First-principles data

| Compound | Space group | Theory | Result |
|---|---|---|---|
| HfPtSi | P2_1/m, no. 11 | PET-OMat-S (machine-learned potential) | unit cell volume (Z = 6) 292.6 Å³ |
| BaPtO3 (barium platinate) | P6_322, no. 182 | r²SCAN | volume of the unit cell 173.4 Å³; number of formula units Z 2; volume per atom 17.34 Å³ |
| B2 TiNi | Pm-3m | GGA-PBEsol | volume of the conventional unit cell (2 atoms) 26.18 Å³ |
| Ge2In2O5 | P-3m1, no. 164 | LDA | unit cell volume 116.7 Å³; number of atoms in the cell 9; volume per atom 12.97 Å³ |
| Ba4Mg3Cd | P4/mmm, no. 123 | PET-OMAD-S (machine-learned potential) | volume of the conventional unit cell 306.1 Å³; number of formula units Z 1; volume per atom 38.26 Å³ |
| Zr3Ni4As4 | I-42m, no. 121 | r²SCAN | cell volume 383.0 Å³; number of atoms in the cell 22 |
| La3GeN | Pm-3m, no. 221 | PET-OMat-S (machine-learned potential) | cell volume 127.1 Å³; number of atoms in the cell 5 |
| CdPb3Zn4Se8 | P3m1, no. 156 | CAM-B3LYP+SOC | unit cell volume (Z = 1) 469.5 Å³ |